Computed values

According to r2SCAN+rVV10, Rb3Ac2USe6 in C2/m has a unit cell volume of 834.2 Å³ and a number of atoms in the cell of 24.

According to MACE-MPA-0 (machine-learned potential), TiZr$_2$N$_3$ in P$\bar{3}$m1, trigonal has a unit cell volume (6 atoms) of 68.18 Å³ and a volume per atom of 11.36 Å³.

At the optB88-vdW level, GaAuTe$_2$ in I$\bar{4}$2d, tetragonal shows a unit cell volume of 507.9 Å³, a number of formula units Z of 4 and a volume per atom of 31.74 Å³.

At the PBE level, NiVB$_2$ in Pnma, orthorhombic shows a unit cell volume (16 atoms) of 139.4 Å³.

At the PBEsol level, Ta2C in Pbcn shows a unit cell volume of 163.3 Å³ and a number of formula units Z of 4.

According to LDA, YCd$_2$AsO$_6$ in R3, rhombohedral has a unit cell volume (hexagonal axes) of 353.8 Å³ and a number of formula units Z of 3.

At the HSE06 level, MnPbF$_6$ in R$\bar{3}$, rhombohedral shows a unit cell volume (hexagonal axes) of 410.2 Å³ and a number of atoms in the cell of 24.

At the PBE level, Al$_5$VCa$_3$ in P6$_3$/mmc, hexagonal shows a unit cell volume of 408.1 Å³ and a number of formula units Z of 2.

According to r²SCAN, InLi$_3$Cs$_2$O$_4$ in Ibam, orthorhombic has a unit cell volume of 642.8 Å³ and a number of formula units Z of 4.

At the HSE06 level, Au$_2$K$_2$RbCsP$_2$ in Pm, monoclinic shows a unit cell volume (8 atoms) of 250.6 Å³ and a volume per atom of 31.32 Å³.

According to AM05, cubic perovskite TaAgO$_3$ has a unit cell volume (Z = 1) of 61.74 Å³.

At the PBEsol level, GaAlInScO$_6$ in R3, rhombohedral shows a unit cell volume (hexagonal axes, Z = 3) of 318.4 Å³.

According to PBEsol, Ni$_9$FeMn$_2$ in Cmmm, orthorhombic has a unit cell volume (Z = 2) of 257.8 Å³.

According to OFR2, Ag$_2$MgSiSSe$_3$ in Cm, monoclinic has a unit cell volume of 378.8 Å³ and a number of atoms in the cell of 16.

At the MACE-MPA-0 (machine-learned potential) level, W$_3$Ta$_3$C$_5$ in Cm, monoclinic shows a unit cell volume (Z = 2) of 255.6 Å³.

According to r²SCAN, RbPdAlF6 in Pnma has a unit cell volume (36 atoms) of 519.8 Å³ and a volume per atom of 14.44 Å³.

At the r²SCAN level, AlGa$_2$Fe in Cmcm, orthorhombic shows a unit cell volume (16 atoms) of 230.6 Å³.

According to r2SCAN+U, rutile-type CrO$_2$ has a unit cell volume of 56.88 Å³, a number of atoms in the cell of 6 and a volume per atom of 9.480 Å³.

According to PET-OMat-S (machine-learned potential), VSi$_5$C$_6$ in P3m1, trigonal has a unit cell volume (Z = 1) of 128.2 Å³ and a volume per atom of 10.68 Å³.

At the OFR2 level, Cr$_2$Ti in Fd$\bar{3}$m, cubic shows a unit cell volume of 310.8 Å³ and a number of atoms in the cell of 24.

At the PBEsol level, TiPtPd2Si4 in Pm shows a unit cell volume (Z = 1) of 117.1 Å³ and a volume per atom of 14.63 Å³.

At the PBE level, L12 Ga$_3$Sc shows a unit cell volume (4 atoms) of 70.09 Å³.

According to PBE, hexagonal close-packed Pd has a unit cell volume (2 atoms) of 30.86 Å³.

According to r²SCAN, MnBeF$_6$ in Cc, monoclinic has a unit cell volume of 356.5 Å³, a number of atoms in the cell of 32 and a volume per atom of 11.14 Å³.

At the PBEsol level, Cu$_5$Pd$_4$ in Immm, orthorhombic shows a unit cell volume of 231.4 Å³ and a number of atoms in the cell of 18.

At the LDA level, In$_5$Mg$_3$Ni$_4$ in P$\bar{4}$3m, cubic shows a unit cell volume of 218.1 Å³ and a number of atoms in the cell of 12.

At the r²SCAN level, Ga$_2$AuPdSr in P4/nmm, tetragonal shows a unit cell volume of 207.0 Å³ and a number of atoms in the cell of 10.

According to r²SCAN, NaSrCaGeN3 in C2/m has a unit cell volume of 418.6 Å³, a number of formula units Z of 4 and a volume per atom of 14.95 Å³.

At the MACE-MPA-0 (machine-learned potential) level, SnSi2 in Imm2 shows a unit cell volume (12 atoms) of 300.7 Å³.

At the r2SCAN+rVV10 level, rock-salt SrS in Fm-3m shows a unit cell volume (8 atoms) of 217.8 Å³.

According to SevenNet-0 (machine-learned potential), Zr$_2$SrBaO$_6$ in Pmm2, orthorhombic has a unit cell volume of 151.3 Å³ and a number of atoms in the cell of 10.

At the PBEsol level, Co3Ni2O8 in C2/m shows a unit cell volume (26 atoms) of 235.8 Å³.